Pt3 S3 Se7 V2 in P3m1 by v2-sregTM (remark: another spin order may be lower) => total spin moment 2.57 μB/formula unit
beta-lithium metagallate by r2SCAN+rVV10 => total spin moment 0.00 μB/formula unit
Cr1 O6 Sr2 Ta1 in I4/m by DFT-PBEsol (remark: not the ground state) => total spin moment 3.0 μB/formula unit
Cd3 Mn1 Se4 in R3m by r2SCAN+rVV10 (remark: not the ground state) => total spin moment 5.00 μB/formula unit
Bi1 Nb3 S6 in P6_322 by DFT-r2SCAN => total spin moment 0.00 μB/formula unit
O6 Ti2 W1 in P-1 by r2SCAN+U => total spin moment 0.00 μB/formula unit
Al5Si5C4N6 in P3m1 by DFT-r2SCAN => total spin moment 0.00 μB/formula unit
SrPd2As2 in I4/mmm by DFT-r2SCAN => total spin moment 0.00 μB/formula unit
silver pyrotungstate in P-1 by DFT-HSE06 => total spin moment 0.00 μB/formula unit
I7 Ta3 in Cmce by rev-vdW-DF2 => total spin moment 0.00 μB/formula unit
Ce1 Ga1 in Cmcm by rMS-RPBEl => total spin moment 1.10 μB/formula unit
vanadium trichloride in R-3 by rev-vdW-DF2 => total spin moment 2.0 μB/formula unit
N1 O1 Pa1 in F-43m by r2SCAN+rVV10 => total spin moment 0.00 μB/formula unit
Co4 Ru1 Si5 in Cmmm by DFT-PBEsol (remark: another spin order may be lower) => total spin moment 1.72 μB/formula unit
Rb3LuGe2O7 in P63/mmc by r2SCANh => total spin moment 0.00 μB/formula unit
Mg1 Se3 V2 in P6_3/mcm by r2SCAN+rVV10 => total spin moment 0.00 μB/formula unit
O4 Se1 Te1 in Cc by r2SCAN+rVV10 => total spin moment 0.00 μB/formula unit
Cd1 Ge2 Mn3 in P6/mmm by PBEsol+SOC (remark: another spin order may be lower) => total spin moment 6.87 μB/formula unit
SrBiI in Imm2 by r2SCAN+rVV10 => total spin moment 0.00 μB/formula unit
Cl2 Cu1 Na3 Se1 in P6_3/mmc by r2SCAN+rVV10 => total spin moment 0.00 μB/formula unit
Be1 Pu1 Rb1 Se3 in P2_1/m by r2SCAN+rVV10 => total spin moment 5.00 μB/formula unit
Hf2TiVO8 in Imm2 by SOGGA (remark: another spin order may be lower) => total spin moment 1.00 μB/formula unit
GeCl2 in P-3m1 by r2SCAN+rVV10 => total spin moment 0.00 μB/formula unit
CaYAlO4 in I4mm by DFT-r2SCAN => total spin moment 0.00 μB/formula unit
KLiNb2O6 in P4mm by r2SCAN+rVV10 => total spin moment 0.00 μB/formula unit
Tc3Co in P63/mmc by DFT-r2SCAN (remark: the magnetic order is undecided) => total spin moment 0.61 μB/formula unit
CoSiF6·6H2O in P-1 by r2SCAN+U+rVV10 => total spin moment 3.00 μB/formula unit
As1 O3 Tl1 in P-31c by r2SCAN+rVV10 => total spin moment 0.00 μB/formula unit
Au1 Ni2 Pd9 in P4/mmm by mBEEF (remark: another spin order may be lower) => total spin moment 4.76 μB/formula unit
Hf1 N2 V1 in Ama2 by DFT-PBE => total spin moment 0.37 μB/formula unit
Li2 S4 Si1 Zn1 in I-4 by DFT-HSE06 => total spin moment 0.00 μB/formula unit
1T-vanadium(IV) telluride by HSEsol (remark: other calculations of this phase find no net moment) => total spin moment 1.51 μB/formula unit